First-principles data

When CrFe2Al [F-43m] is calculated with DFT-r2SCAN, the cell volume V is 202.3 Å³, the number of formula units Z is 4 and the volume per atom is 12.64 Å³.
When AlFe2Rh2Ti2Zn [P-4m2] is calculated with BEEF-vdW, the cell volume V is 107.2 Å³, the number of formula units Z is 1 and the volume per atom is 13.40 Å³.
We ran DFT-PBEsol on cubic Al3Ti and found that its cell volume V (4 atoms) is 61.56 Å³ and its volume per atom is 15.39 Å³.
When CdS4SeZn4 [I-4] is calculated with DFT-r2SCAN, the cell volume V (20 atoms) is 424.6 Å³.
We ran DFT-r2SCAN on CdHg3S2Te3Zn [Pm] and found that its cell volume V is 600.3 Å³ and its number of atoms in the cell is 20.
When LaB12Pb [P4/mmm] is calculated with DFT-PBEsol, the cell volume V (14 atoms) is 144.4 Å³.
When Pt2Se5Te3V2 [P3m1] is calculated with r2SCAN+rVV10, the cell volume V (12 atoms) is 275.6 Å³ and the volume per atom is 22.97 Å³.
When IrMnV [P63/mmc] is calculated with DFT-HSE06, the cell volume V is 74.18 Å³ and the number of atoms in the cell is 6.
When Br3I3LaNa3 [Cm] is calculated with r2SCAN+rVV10, the cell volume V is 704.0 Å³, the number of atoms in the cell is 20 and the volume per atom is 35.20 Å³.
We ran r2SCAN+rVV10 on Sn4Sb3 [R-3m] and found that its cell volume V (hexagonal axes) is 609.6 Å³, its number of formula units Z is 3 and its volume per atom is 29.03 Å³.
When AsNOSi2 [P21] is calculated with LAK, the cell volume V (10 atoms) is 157.7 Å³.
We ran DFT-r2SCAN on W3Cr5 [Amm2] and found that its cell volume V (32 atoms) is 444.2 Å³.
When AlBaLa5N2Si [P4/mmm] is calculated with DFT-r2SCAN, the cell volume V (Z = 1) is 269.6 Å³.
When AlFeGe2 [R-3m] is calculated with DFT-r2SCAN, the cell volume V (hexagonal axes) is 925.4 Å³ and the number of formula units Z is 12.
We ran DFT-r2SCAN on Ca2FeO4 [Cmce] and found that its cell volume V (Z = 4) is 329.0 Å³.
We ran DFT-PBEsol on Cu3InMg4 [P4/mmm] and found that its cell volume V (Z = 1) is 133.6 Å³ and its volume per atom is 16.70 Å³.